First-principles data

r2SCAN+U run on Li2Ni3AlO6 [C2, monoclinic] finished: largest longitudinal piezoelectric strain coefficient = 1.4 pC/N, largest longitudinal piezoelectric stress coefficient = 0.38 C/m², largest transverse coefficient e31,f of a clamped film = 0.39 C/m², hydrostatic piezoelectric coefficient = 0.4 pC/N, least principal strain coefficient in a field along the polar axis = -0.98 pC/N, largest piezoelectric shear coefficient = 3.0 pC/N